Compound  Space group  Theory  Result
Ti2Se3  Cc  r2SCAN  max. atomic-sphere spin moment m_s 0.50 μ_B; mean spin-splitting energy over the uppermost 1 eV of the occupied bands 0.025 eV; average spin splitting within 1 eV above the conduction band minimum 0.026 eV; ΔE (lowest non-altermagnetic order minus lowest altermagnetic order) 0.2 meV per magnetic atom
trigonal CsFeIrO6  P312, trigonal  r2SCAN+U  max. atomic-sphere spin moment m_s 3.81 μ_B
tetragonal Fe2GaV  P4/mmm, tetragonal  r2SCAN  max. atomic-sphere spin moment m_s 2.23 μ_B; ΔE (lowest non-altermagnetic order minus lowest altermagnetic order) -90 meV per magnetic atom